{"compound": "Fe₁₁Co₃Pd₂ intermetallic", "space_group": "Pm3̄m, no. 221", "method": "DFT (r2SCAN)", "volume of the conventional unit cell [Å³]": 195.2, "number of formula units Z": 1}
{"compound": "CrPtSe2", "space_group": "P-3m1", "method": "DFT (PBE)", "volume of the conventional unit cell (Z = 1) [Å³]": 73.55}